Simulation summary

Fe₄Ge₃Ni₅ (space group P4/mmm, no. 123) was studied in r2SCAN, where its volume of the conventional unit cell (12 atoms) equals 138.5 Å³.
Within MACE-MPA-0 (machine-learned potential), CoRu₃ (space group Pmm2, no. 25) is found to have a unit-cell volume (Z = 1) of 52.62 Å³.